[r2SCAN and r2SCAN+rVV10] NaSnN in P63mc (remark: signs depend on the cell's orientation): electrons' part of the Pockels coefficient (r51) = 0.95 pm/V, electrons' part of the Pockels coefficient (r33) = -1.20 pm/V, electrons' part of the Pockels coefficient (r13) = 0.60 pm/V
[r2SCAN+U] Mg₆CoMnO₈ (magnesium cobalt manganese oxide) in No. 123: mean phonon frequency (Mg) = 331 cm-1, mean phonon frequency (Co) = 228 cm-1, mean phonon frequency (Mn) = 231 cm-1, mean phonon frequency (O) = 425 cm-1
[AM05] Au3AgNi2 in P4/mmm: magnetic moment = 0.05 μB/atom
[r²SCAN] Y₃RuIn₃Ge₂ (yttrium ruthenium indium germanide) in No. 189 (remark: metallic, and in good metals electrons carry most of the heat): bulk over shear modulus = 1.59, longitudinal sound speed = 4.76 km/s, transverse sound speed = 2.78 km/s, mean sound speed = 3.09 km/s, Debye temperature = 327 K, minimum lattice thermal conductivity = 0.73 W/(m K)
[r²SCAN] VPtSSe₃ in No. 156, same cell size and shape as TaPtSSe₃: density of states within about 0.2 eV of the Fermi level = 0.439 states/eV per atom, spin polarisation near the Fermi level = 62.59 %, largest spin moment on one atom = 1.411 μB
[r2SCAN+U] LaCoF₅ (lanthanum cobalt fluoride) in No. 15: mean Bader basin volume (La) = 18.7 Å³, mean Bader basin volume (Co) = 9.5 Å³, mean Bader basin volume (F) = 16.7 Å³
[HSE06] LiPbP₃O₉ in No. 2: electronic permittivity = 2.81, refractive index = 1.68, birefringence = 0.030, reflectance below the gap = 0.064, electronic polarisability = 16.0 Å³ per formula unit
[r²SCAN] In₃AsS₃ in No. 160: magnetic moment = 0.00 μB/atom
[r2SCAN+rVV10 with HSE06 band edges] TaOI₂ in No. 12, N_{O} center: emission width at 300 K (electron capture at charge 0) = 0.39 eV
[r2SCAN+rVV10] P63mc AlN(11-20) on Im-3m Ta(100) (remark: an idealized interface; this method failed its lab check): inverse interface capacitance with relaxed ions = -1.0 m²/F, added equivalent oxide thickness with relaxed ions = -0.3 Å
[HSE06+SOC] interface of InₓAl₁₋ₓN (x = 0.375) with AlₓGa₁₋ₓN (x = 0.875) grown on GaN(0001): electron barrier from the first layer into the second = 1.515 eV, computed first layer's gap = 2.795 eV, computed second layer's gap = 4.799 eV
[r2SCAN+rVV10] ordered Ba₁.₅Sr₁.₅BiN in No. 194: electron effective mass = 0.52 m_e
[r²SCAN] Hg3SeTe2 in Imm2, (010) surface, 20.3 Å film: surface energy = 0.14 J/m2
[EAM (force field)] Ta2WMo in P4/mmm: lowest optical phonon at the zone centre (negative if imaginary) = 108.4 cm⁻¹
[r²SCAN] intermetallic ScMo₅ in No. 65: plasma frequency = 5.61 eV, rms Fermi velocity = 6.19 ×10⁵ m/s, resistivity times mean free path = 10.3 ×10⁻¹⁶ Ω m², lowest plasma frequency = 4.73 eV, highest plasma frequency = 6.10 eV, resistivity times mean free path along best axis = 9.11 ×10⁻¹⁶ Ω m²
[PBEsol] Rb₂GeF₂Cl₄ in No. 12: lowest optical phonon at the zone centre (negative if imaginary) = -31.21 cm⁻¹, mean electronic relative permittivity = 2.578, long-wavelength refractive index (mean over directions) = 1.605
[r2SCAN+rVV10] P21/c Ca3WO6(10-1) on C2/m Gd3BiO3(100): work of separation = 1.75 J/m², shortest distance across = 2.03 Å, interface dipole = 0.20 eV
[HSE06] ordered Sn₀.₅Ge₀.₂₅Si₀.₂₅ in No. 187: computed smallest direct gap = 0.398 eV
[r²SCAN] Ba₂MgH₆ (barium magnesium hydride) in No. 164: formation energy = -0.57 eV/atom
[r2SCAN+rVV10] C₁₃H₁₁CdNO₇ in No. 2: field gradient Vzz (N) = -4.94 ×10²¹ V/m², field gradient's asymmetry (N) = 0.18, quadrupole coupling size (N) = 2.44 MHz, highest NQR line (N) = 1.94 MHz, field gradient Vzz (Cd) = 3.30 ×10²¹ V/m², field gradient's asymmetry (Cd) = 0.59
[r²SCAN] intermetallic RhPt₃Al₂ in No. 26: shear modulus = 75.1 GPa, Young's modulus = 203 GPa, Poisson ratio = 0.35, density = 14.4 g/cm³, hydrostatic bulk modulus = 226 GPa, universal anisotropy index = 0.08
[r2SCAN+U+rVV10 shifted to the HSE06 gap] Na6TiI8 in R-3m: refractive index at long wavelengths = 1.87, electronic permittivity = 3.51, refractive index at 589 nm = 1.92, Abbe number = 24, onset of direct absorption at 1 per μm = 4.23 eV, computed onset above band gap = 1.44 eV
[PBEsol] Pb₆STe₂Se₃ in No. 12: volume = 29.3 Å³/atom
[r²SCAN] intermetallic VMoMn₄ in No. 5: elastic constant (C11) = 213 GPa, elastic constant (C12) = 45.1 GPa, elastic constant (C13) = 43.1 GPa, elastic constant (C22) = 190 GPa, elastic constant (C23) = 44.3 GPa, elastic constant (C33) = 202 GPa
[r2SCAN+rVV10] C₅H₁₃Cl₃N₂Zn in No. 4: nearest neighbours (N–H) = 1.03 Å, nearest neighbours (H–C) = 1.09 Å, nearest neighbours (N–Zn) = 2.04 Å, nearest neighbours (H–Cl) = 2.16 Å, nearest neighbours (Zn–Cl) = 2.21 Å
[PBEsol] intermetallic MnFe₂Co₃ in No. 65: bulk modulus = 198 GPa
[r²SCAN] intermetallic FePtAl₂(100) in No. 123: surface energy = 1.78 J/m2
[r²SCAN] Sc₂O₂(SeO₃) in No. 14: strongest Raman line = 869 cm-1, strongest Raman line percent of area = 22, strongest Raman line efficiency = 180 ×10⁻⁹ per cm per sr, total Raman efficiency = 830 ×10⁻⁹ per cm per sr, mean electronic permittivity = 3.75
[HSE06] Na5NdW4O16 in I41/a (remark: 4f levels left out): computed band gap = 6.31 eV
[HSE06] CrP₂ (chromium diphosphide) in No. 194: formation energy = -0.03 eV/atom
[r²SCAN] intermetallic ScPd₂ZnAl₂ in No. 164: field gradient Vzz (Al) = 2.52 ×10²¹ V/m², field gradient's asymmetry (Al) = 0.00, quadrupole coupling size (Al) = 8.94 MHz, highest NQR line (Al) = 2.68 MHz
[r2SCAN+SOC] CaCd₂O₃ (calcium cadmium oxide) in No. 164: valence spin splitting = 0.00 meV, valence spin splitting coefficient α = 0.00 eV Å, conduction spin splitting = 0.00 meV, conduction spin splitting coefficient α = 0.00 eV Å